at 0 K, r2SCAN+rVV10 run on Nb2O13Se4 [P1] finished: largest clamped Pockels coefficient r = 25.14 pm/V, largest clamped n³r = 234.3 pm/V, clamped n³r over the permittivity along the field in the best direction = 12.42 pm/V